Calculated properties

- orthorhombic ZrGeSeS3 (space group Cmc2_1, #36): r²SCAN+rVV10 CV,m at 50 K 31.8 J/(mol K), CV,m at 100 K 78.6 J/(mol K), CV,m at 200 K 121.2 J/(mol K), CV,m at 298 K 135.0 J/(mol K), CV,m at 600 K 145.8 J/(mol K), CV,m at 1000 K 148.2 J/(mol K)
- Hf2ZrPt9 (space group P4/mmm): DFT-r2SCAN energy above the convex hull 8 meV per atom, crystal binding energy relative to isolated atoms 6.93 eV atom⁻¹, density of states at the Fermi level 0.05 per eV per atom, unenhanced Sommerfeld coefficient γ 1.6 mJ/(mol K²), volumetric mass density 18.89 g/cm³, SOC-corrected formation energy -1.105 eV atom⁻¹
- orthorhombic V (space group Fddd, #70): DFT-r2SCAN energy above the convex hull 96 meV per atom, crystal binding energy relative to isolated atoms 4.58 eV atom⁻¹, density of states at the Fermi level 1.21 per eV per atom, unenhanced Sommerfeld coefficient γ 2.86 mJ/(mol K²), volumetric mass density 6.30 g/cm³ [experiment: V (Im-3m): cohesive energy = 5.33 eV per atom (sublimation energy), Sommerfeld coefficient = 9.26 mJ/(mol K²) (low-temperature calorimetry); V (bc cubic, Im-3m): density = 6 g/cm³ (293 K)]
- rhombohedral Rh3Se8 (space group R-3, #148): DFT-r2SCAN energy above the convex hull 0.0 meV per atom, crystal binding energy relative to isolated atoms 3.78 eV atom⁻¹, density of states at the Fermi level 0.27 per eV per atom, unenhanced Sommerfeld coefficient γ 7.0 mJ/(mol K²), volumetric mass density 7.16 g/cm³
- tetragonal ThOTe (space group P4/nmm, #129): r²SCAN+rVV10 CV,m at 50 K 24.3 J/(mol K), CV,m at 100 K 45.0 J/(mol K), CV,m at 200 K 62.1 J/(mol K), CV,m at 298 K 68.4 J/(mol K), CV,m at 600 K 73.2 J/(mol K), CV,m at 1000 K 74.1 J/(mol K)
- cubic CoSrP (space group P2_13, #198): DFT-r2SCAN energy above the convex hull 135 meV per atom, crystal binding energy relative to isolated atoms 4.04 eV atom⁻¹, density of states at the Fermi level 0.31 per eV per atom, unenhanced Sommerfeld coefficient γ 2.19 mJ/(mol K²), volumetric mass density 5.18 g/cm³
- hexagonal TiThSi3 (space group P6_3/mmc, #194): DFT-r2SCAN energy above the convex hull 0.0 meV per atom, crystal binding energy relative to isolated atoms 5.63 eV atom⁻¹, density of states at the Fermi level 0.53 per eV per atom, unenhanced Sommerfeld coefficient γ 6.20 mJ/(mol K²), volumetric mass density 6.51 g/cm³, SOC-corrected formation energy -0.703 eV atom⁻¹
- tetragonal InCoSc2(110) surface (space group P4/mmm, #123), 8.9 Å thick layer: PBEsol+DMFT linear specific heat coefficient γ 10.032 mJ/(mol K²)
- amorphous Hf83Lu17 oxynitride with 50% N: r²SCAN+rVV10 (remark: a learned potential made the glass) S_vib at room temperature 2.60 k_B per atom, energy of zero-point motion 65.7 meV per atom
- Na6SbF12 (space group R-3): DFT-r2SCAN energy above the convex hull 70 meV per atom, crystal binding energy relative to isolated atoms 3.66 eV atom⁻¹, density of states at the Fermi level 0.74 per eV per atom, unenhanced Sommerfeld coefficient γ 33.1 mJ/(mol K²), volumetric mass density 2.97 g/cm³, SOC-corrected formation energy -2.633 eV atom⁻¹
- cubic ordered Mg0.25Cd0.75Se (space group P-43m, #215): DFT-r2SCAN lowest zone-center optical phonon frequency (negative if imaginary) 42.14 cm^-1, isotropically averaged linear thermal expansion coefficient (TEC) at room temperature 4.731 ×10⁻⁶ K⁻¹, average Grüneisen parameter at room temperature 0.520, CP(T = 300 K) 47.68 J/(mol K), entropy S at T = 298.15 K 80.42 J/(mol K)
- hexagonal In3Y5Ca (space group P6_3/mcm, #193): DFT-r2SCAN energy above the convex hull 0.0 meV per atom, crystal binding energy relative to isolated atoms 3.82 eV atom⁻¹, density of states at the Fermi level 0.39 per eV per atom, unenhanced Sommerfeld coefficient γ 8.37 mJ/(mol K²), volumetric mass density 5.34 g/cm³